Q: What does DFT-PBEsol give for YSc4AlN6 in P2/m?
A: The cell volume V (12 atoms) is 135.9 Å³.

Task: estimate the DFT-r2SCAN result for Sr4Si3GeF4 in Pm.
Answer: unit cell volume 243.5 Å³, number of atoms in the cell 12 and volume per atom 20.29 Å³

Q: What does DFT (LDA) give for AgCl<sub>6</sub>LiTc in R3?
A: The cell volume (hexagonal axes) is 537.7 Å³ and the number of atoms in the cell is 27.

Q: What does DFT-r2SCAN give for CuGeSi<sub>2</sub>Sr<sub>2</sub> in Fmmm?
A: The cell volume (Z = 8) is 1104 Å³.

Task: estimate the DFT-PBE result for AcOs<sub>2</sub>P<sub>2</sub> in I4/mmm.
Answer: unit cell volume 191.2 Å³ and number of formula units Z 2

Q: What does DFT-HSE06 give for Ca3SeO6 in R-3?
A: The cell volume V (hexagonal axes, Z = 3) is 366.1 Å³ and the volume per atom is 12.20 Å³.

Q: What does DFT-PBEsol give for Ag<sub>2</sub>SrTe<sub>2</sub> in P-3m1?
A: The unit cell volume (5 atoms) is 140.2 Å³.

Q: What does r²SCAN+U give for AlLa<sub>3</sub>NiO<sub>7</sub> in P6<sub>3</sub>?
A: The cell volume (24 atoms) is 331.4 Å³.

Q: What does DFT-r2SCAN give for AsNa<sub>6</sub>Sn in P-6m2?
A: The volume of the unit cell is 221.7 Å³ and the number of atoms in the cell is 8.

Task: estimate the optB88-vdW result for In<sub>2</sub>ZnZr in P4/mmm.
Answer: volume of the conventional unit cell 81.60 Å³ and number of atoms in the cell 4

Q: What does r²SCAN+D3(BJ) give for hexagonal GaInO<sub>3</sub> in P6<sub>3</sub>/mmc?
A: The conventional cell volume is 114.9 Å³ and the number of atoms in the cell is 10.

Task: estimate the PET-OMAD-S (machine-learned potential) result for AsGa<sub>3</sub>P<sub>2</sub> in Imm2.
Answer: cell volume V 251.1 Å³, number of formula units Z 2 and volume per atom 20.92 Å³